DFT results

B1 Ti2 in R3m, rhombohedral; HISS; unit-cell volume (hexagonal axes, Z = 6) 234.2 Å³
C1 Ge4 in I-4m2, tetragonal; PBEsol; unit-cell volume (Z = 4) 367.0 Å³